Calculated properties

4H-ZnS by Stillinger-Weber (force field) -> volume of the unit cell 157.9 Å³, number of formula units Z 4
RuSi in P4/nmm by MS2 -> volume of the unit cell 52.23 Å³, number of formula units Z 2
BiNb6S8 in P-3 by r2SCAN meta-GGA -> volume of the unit cell 273.4 Å³, number of formula units Z 1
Rb$_2$Zn$_3$(SeO$_3$)$_4$ in P2$_1$/c by r2SCAN meta-GGA -> volume of the unit cell 1488 Å³, number of atoms in the cell 84, volume per atom 17.72 Å³
NbVO$_5$ in Cm by r2SCAN meta-GGA -> volume of the unit cell 183.5 Å³, number of formula units Z 2
Nd$_3$Ni$_2$Sn$_7$ in Cmmm by r2SCAN meta-GGA -> volume of the unit cell 576.0 Å³, number of formula units Z 2, volume per atom 24.00 Å³
Tl$_2$WO$_4$ in C222$_1$ by r2SCAN+rVV10 -> volume of the unit cell (Z = 8) 1057 Å³
ScRhPd$_2$H$_2$ in I$\bar{4}$m2 by DFT (PBEsol) -> volume of the unit cell (12 atoms) 130.8 Å³
LiAlS2 in I-42d by r2SCAN meta-GGA -> volume of the unit cell (16 atoms) 315.5 Å³
ScAuGe in P4/nmm by PET-OMAD-S (machine-learned potential) -> volume of the unit cell (Z = 2) 126.8 Å³, volume per atom 21.14 Å³
ZnNiGaAl in P4mm by DFT-LDA -> volume of the unit cell (4 atoms) 52.00 Å³
SiTeS in Cc by r2SCAN+rVV10 -> volume of the unit cell (Z = 4) 334.3 Å³, volume per atom 27.86 Å³
CsCl-type TiFe by EAM (force field) -> volume of the unit cell 28.14 Å³, number of formula units Z 1
UMg3Ni8 in R3m by r2SCAN meta-GGA -> volume of the unit cell (hexagonal axes) 478.4 Å³, number of formula units Z 3
Hf$_2$Ge in I4/mcm by DFT (PBEsol) -> volume of the unit cell 225.4 Å³, number of atoms in the cell 12
SrIr$_2$P$_2$ in P3$_2$21 by r2SCAN+rVV10 -> volume of the unit cell (15 atoms) 276.1 Å³
In2Si2O7 in C2/m by HSE06 hybrid DFT -> volume of the unit cell (22 atoms) 263.6 Å³
IrPtPd$_4$Ge$_8$ in P$\bar{1}$ by PET-OMat-S (machine-learned potential) -> volume of the unit cell 243.6 Å³, number of atoms in the cell 14
Ni$_2$MnTeO$_6$ in R3 by r2SCAN+U -> volume of the unit cell (hexagonal axes) 326.4 Å³, number of atoms in the cell 30
Ti$_2$In$_2$N in R$\bar{3}$m by DFT (PBEsol) -> volume of the unit cell (hexagonal axes, Z = 3) 242.0 Å³
ZnHgO$_2$ in C2/c by SevenNet-0 (machine-learned potential) -> volume of the unit cell 224.3 Å³, number of formula units Z 4
FeTa$_2$S$_6$ in P$\bar{3}$1m by r2SCAN+rVV10 -> volume of the unit cell (9 atoms) 177.5 Å³, volume per atom 19.72 Å³
Ba2CuNi3P8 in P-4m2 by GAM -> volume of the unit cell (14 atoms) 248.8 Å³
Ba$_2$HgO$_3$ in P$\bar{6}$m2 by r2SCAN+rVV10 -> volume of the unit cell 132.8 Å³, number of atoms in the cell 6
Ba$_3$Mo$_2$O$_9$ in C2/c by HSE06 hybrid DFT -> volume of the unit cell (Z = 4) 823.2 Å³
orthorhombic GdScO$_3$ by r2SCAN0 -> volume of the unit cell 247.8 Å³, number of atoms in the cell 20
Hf$_6$RhGa$_2$ in P$\bar{6}$2m by r2SCAN meta-GGA -> volume of the unit cell (Z = 1) 176.7 Å³, volume per atom 19.63 Å³
ZrTiFe$_2$H$_2$ in Amm2 by DFT (PBE) -> volume of the unit cell 126.0 Å³, number of formula units Z 2
Pt$_2$CuIn in P4/mmm by r2SCAN meta-GGA -> volume of the unit cell (Z = 1) 61.64 Å³, volume per atom 15.41 Å³
Cs$_2$TlGaCl$_6$ in P4/mmm by PET-OMAD-S (machine-learned potential) -> volume of the unit cell 299.2 Å³, number of formula units Z 1, volume per atom 29.92 Å³
Mo$_2$HfCN$_2$ in I4/mmm by DFT (PBEsol) -> volume of the unit cell (12 atoms) 127.0 Å³
Ca2MoF8 in C2/m by r2SCAN+U -> volume of the unit cell (Z = 2) 321.2 Å³